We ran PBEsol on Ir<sub>4</sub>Ni (space group R-3m, rhombohedral) and found that its unit cell volume (hexagonal axes) is 201.5 Å³, its number of formula units Z is 3 and its volume per atom is 13.43 Å³.